First-principles data

crystal, space group, method, result
LaCrO3, Pnma, r2SCAN+U, unit cell volume (Z = 4) 236.0 Å³
ordered Sc0.8Ga0.2N, I4/mmm, GGA-PBEsol, unit cell volume (20 atoms) 218.1 Å³
CaGa2Se4, Cccm, r2SCAN+rVV10, unit cell volume 697.5 Å³; number of atoms in the cell 28
L12 TiNi3, Pm-3m, DFT-LDA, unit cell volume 43.62 Å³; number of formula units Z 1